First-principles data

DFT-r2SCAN gives FeMo₂W (Cmmm) a small-sphere absorption in water over the 400–700 nm range of 10 μm²/μm³ and a small-sphere absorption in water over the 700–1350 nm range of 3.7 μm²/μm³. r2SCAN+rVV10 gives Ba3Bi2F (Cmcm) a small-sphere absorption in water over the 400–700 nm range of 11 μm²/μm³ and a small-sphere absorption in water over the 700–1350 nm range of 7.6 μm²/μm³. DFT-r2SCAN predicts that GeRh₂Sn (Pmmn) has a small-sphere absorption in water over the 400–700 nm range of 17 μm²/μm³ and a small-sphere absorption in water over the 700–1350 nm range of 5.7 μm²/μm³. r2SCAN+rVV10 predicts that RuS (P4/nmm) has a small-sphere absorption in water over the 400–700 nm range of 9.6 μm²/μm³ and a small-sphere absorption in water over the 700–1350 nm range of 3.7 μm²/μm³. DFT-r2SCAN gives Au₂InMg₃ (Pmc2₁) a small-sphere absorption in water over the 400–700 nm range of 13 μm²/μm³ and a small-sphere absorption in water over the 700–1350 nm range of 2.2 μm²/μm³. DFT-r2SCAN predicts that Al₄Ga₄Mg₅ (I4/m) has a small-sphere absorption in water over the 400–700 nm range of 7.0 μm²/μm³ and a small-sphere absorption in water over the 700–1350 nm range of 2.8 μm²/μm³. DFT-r2SCAN predicts that AlCo₂ (Cmcm) has a small-sphere absorption in water over the 400–700 nm range of 19 μm²/μm³ and a small-sphere absorption in water over the 700–1350 nm range of 6.4 μm²/μm³. DFT-r2SCAN gives CaY (R3̄m) a small-sphere absorption in water over the 400–700 nm range of 35 μm²/μm³ and a small-sphere absorption in water over the 700–1350 nm range of 6.3 μm²/μm³. DFT-r2SCAN gives Cu₈S₈Sn (P4̄m2) a small-sphere absorption in water over the 400–700 nm range of 13 μm²/μm³ and a small-sphere absorption in water over the 700–1350 nm range of 27 μm²/μm³. DFT-r2SCAN gives Ga₂Sr (Imma) a small-sphere absorption in water over the 400–700 nm range of 9.7 μm²/μm³ and a small-sphere absorption in water over the 700–1350 nm range of 3.4 μm²/μm³. DFT-r2SCAN gives Ti8FeCu3 (P4/mmm) a small-sphere absorption in water over the 400–700 nm range of 13 μm²/μm³ and a small-sphere absorption in water over the 700–1350 nm range of 3.9 μm²/μm³. r2SCAN+rVV10 gives Bi₂Sc₃Se (C2/m) a small-sphere absorption in water over the 400–700 nm range of 14 μm²/μm³ and a small-sphere absorption in water over the 700–1350 nm range of 6.7 μm²/μm³. DFT-r2SCAN predicts that Au₄BaIn (C2/m) has a small-sphere absorption in water over the 400–700 nm range of 26 μm²/μm³ and a small-sphere absorption in water over the 700–1350 nm range of 4.4 μm²/μm³. DFT-r2SCAN gives AlCu₂RhSc₄ (R3̄m) a small-sphere absorption in water over the 400–700 nm range of 20 μm²/μm³ and a small-sphere absorption in water over the 700–1350 nm range of 7.3 μm²/μm³. DFT-r2SCAN gives InRhY (P6̄2m) a small-sphere absorption in water over the 400–700 nm range of 16 μm²/μm³ and a small-sphere absorption in water over the 700–1350 nm range of 6.5 μm²/μm³. DFT-r2SCAN gives ErInPd₂ (Fm3̄m) a small-sphere absorption in water over the 400–700 nm range of 34 μm²/μm³ and a small-sphere absorption in water over the 700–1350 nm range of 3.2 μm²/μm³. DFT-r2SCAN predicts that Er3Pd20P6 (Fm-3m) has a small-sphere absorption in water over the 400–700 nm range of 19 μm²/μm³ and a small-sphere absorption in water over the 700–1350 nm range of 5.8 μm²/μm³. DFT-r2SCAN predicts that AgCa₂In₈ (P4/mmm) has a small-sphere absorption in water over the 400–700 nm range of 11 μm²/μm³ and a small-sphere absorption in water over the 700–1350 nm range of 2.2 μm²/μm³. DFT-r2SCAN predicts that Cu₄GeSn₃Sr₂ (P4̄m2) has a small-sphere absorption in water over the 400–700 nm range of 27 μm²/μm³ and a small-sphere absorption in water over the 700–1350 nm range of 5.0 μm²/μm³. r2SCAN+rVV10 predicts that In2Te3 (C2/m) has a small-sphere absorption in water over the 400–700 nm range of 8.3 μm²/μm³ and a small-sphere absorption in water over the 700–1350 nm range of 2.6 μm²/μm³. DFT-r2SCAN gives Sc3Zr3CuTe2 (P-62m) a small-sphere absorption in water over the 400–700 nm range of 16 μm²/μm³ and a small-sphere absorption in water over the 700–1350 nm range of 4.3 μm²/μm³. r2SCAN+rVV10 gives Nb₂Te (P4/nmm) a small-sphere absorption in water over the 400–700 nm range of 12 μm²/μm³ and a small-sphere absorption in water over the 700–1350 nm range of 4.2 μm²/μm³. DFT-r2SCAN gives Ba₅In₄Zn (P4/mmm) a small-sphere absorption in water over the 400–700 nm range of 37 μm²/μm³ and a small-sphere absorption in water over the 700–1350 nm range of 6.8 μm²/μm³. DFT-r2SCAN predicts that HfZr2NiRh2Al3 (Amm2) has a small-sphere absorption in water over the 400–700 nm range of 13 μm²/μm³ and a small-sphere absorption in water over the 700–1350 nm range of 4.2 μm²/μm³.